Calculated properties

We ran r2SCAN on anatase hafnium dioxide and found that its lowest zone-center optical phonon frequency (negative if imaginary) is 120.2 cm^-1, its lattice thermal conductivity (κ_xx + κ_yy + κ_zz)/3 at 300 K is 19.09 W m⁻¹ K⁻¹, its lattice contribution to the thermal conductivity normal to the c axis at 300 K is 23.26 W m⁻¹ K⁻¹, its lattice thermal conductivity parallel to c (300 K) is 10.75 W m⁻¹ K⁻¹ and its directionally averaged lattice thermal conductivity at 300 K without isotope scattering is 19.17 W m⁻¹ K⁻¹. In the lab, HfO2 (monoclinic, P21/c) shows a thermal conductivity of 1.14 W/(m K). In the lab, HfO2 (phase not stated) shows a thermal conductivity of 1.73 W/(m K) (ceramic).
When SnHfSSe3 (P3m1) is calculated with rVV10, the lowest zone-center optical phonon frequency (negative if imaginary) is 22.63 cm^-1.
When Zr2GeC (R3m) (on the lattice of Ti2GeC) is calculated with r2SCAN, the lowest zone-center optical phonon frequency (negative if imaginary) is 159.4 cm^-1.
We ran PBEsol on K2ScSbTe3S (Pm) (+1.2% strain applied along the [001] axis) and found that its lowest zone-center optical phonon frequency (negative if imaginary) is 46.12 cm^-1, its average high-frequency dielectric constant is 9.654 and its direction-averaged n(0) is 3.107.
When bismuth chromite (R-3c) is calculated with PBEsol (remark: not the ground state), the lowest zone-center optical phonon frequency (negative if imaginary) is -143.6 cm^-1.
We ran HSE06+D3(BJ) on CdSbO2F (P2_1/m) (biaxially strained by +1% in the (100) plane, cell otherwise fixed) and found that its lowest zone-center optical phonon frequency (negative if imaginary) is -34.50 cm^-1.
When NiPtSn2 (P-3m1) (on the lattice of NiPtBi2) is calculated with r2SCAN, the lowest zone-center optical phonon frequency (negative if imaginary) is 79.44 cm^-1.
When W2RuNi (Pmm2) is calculated with SevenNet-l3i5 (machine-learned potential), the lowest zone-center optical phonon frequency (negative if imaginary) is 42.07 cm^-1.
When MgAl2GeN4 (I-42m) is calculated with PBEsol, the lowest zone-center optical phonon frequency (negative if imaginary) is 279.4 cm^-1, the average high-frequency dielectric constant is 4.900, the direction-averaged n(0) is 2.214 and the birefringence (n_e − n_o) is 0.052.
We ran CHGNet 0.3.0 (machine-learned potential) on Sr6AsN (C2/m) and found that its lowest zone-center optical phonon frequency (negative if imaginary) is 36.65 cm^-1.
When ZrCoGe (P4/nmm) is calculated with MACE-MPA-0 (machine-learned potential), the lowest zone-center optical phonon frequency (negative if imaginary) is 118.4 cm^-1.
We ran PET-MAD-S 1.6 (machine-learned potential) on GaAl4As5 (I-4) and found that its lowest zone-center optical phonon frequency (negative if imaginary) is 105.0 cm^-1, its lattice thermal conductivity (κ_xx + κ_yy + κ_zz)/3 at 300 K is 41.75 W m⁻¹ K⁻¹, its lattice contribution to the thermal conductivity normal to the c axis at 300 K is 42.52 W m⁻¹ K⁻¹, its lattice thermal conductivity parallel to c (300 K) is 40.21 W m⁻¹ K⁻¹ and its directionally averaged lattice thermal conductivity at 300 K without isotope scattering is 42.22 W m⁻¹ K⁻¹.
When Ca2Cu2AsSb (P-6m2) is calculated with HSE06, the lowest zone-center optical phonon frequency (negative if imaginary) is 64.46 cm^-1.
We ran r2SCAN on Cd2Ru3O8 (C2/m) (remark: doubtful: the run may have ended in a false, metastable or unconverged electronic or spin state) and found that its lowest zone-center optical phonon frequency (negative if imaginary) is -660.5 cm^-1.
We ran r2SCAN on indium niobate (F-43m) and found that its lowest zone-center optical phonon frequency (negative if imaginary) is 14.01 cm^-1, its average high-frequency dielectric constant is 2.297, its direction-averaged n(0) is 1.516 and its birefringence (n_e − n_o) is 0.000.
When CoB (Pnma) (+0.8% biaxial strain in the (001) plane) is calculated with HSE06, the lowest zone-center optical phonon frequency (negative if imaginary) is 188.4 cm^-1.
When rorisite (CaFCl) (P4/nmm) (+1.2% biaxial strain in the (001) plane) is calculated with PET-OMAD-S (machine-learned potential), the lowest zone-center optical phonon frequency (negative if imaginary) is 130.6 cm^-1.
We ran r2SCAN on Zn2Ga2O5 (R3m) and found that its lowest zone-center optical phonon frequency (negative if imaginary) is 64.33 cm^-1.
When CdSnSeO6 (P312) is calculated with LDA, the lowest zone-center optical phonon frequency (negative if imaginary) is 102.5 cm^-1, the average high-frequency dielectric constant is 4.514, the direction-averaged n(0) is 2.125 and the birefringence (n_e − n_o) is -0.145.
We ran SevenNet-l3i5 (machine-learned potential) on CdSnTeO6 (P312) (in the CdGeTeO6 lattice) and found that its lowest zone-center optical phonon frequency (negative if imaginary) is 94.35 cm^-1.
We ran PBEsol on CaPtN (P4_2/mmc) and found that its lowest zone-center optical phonon frequency (negative if imaginary) is 63.03 cm^-1, its basal-plane resistivity due to electron-phonon scattering at 300 K is 3.541 μΩ·cm, its phonon-limited resistivity along the c axis at 300 K is 128.6 μΩ·cm, its electron-phonon coupling constant λ is 0.127 and its mean free path of electrons at 300 K is 27.66 nm.
When AuSb (Cmcm) is calculated with PBEsol, the lowest zone-center optical phonon frequency (negative if imaginary) is 58.45 cm^-1.
We ran PET-OMat-S+D3(BJ) (machine-learned potential) on In2Ga2SSe3 (Pm) and found that its lowest zone-center optical phonon frequency (negative if imaginary) is 45.95 cm^-1.
When Sb2S2Se (R-3m) is calculated with rev-vdW-DF2, the lowest zone-center optical phonon frequency (negative if imaginary) is 56.52 cm^-1.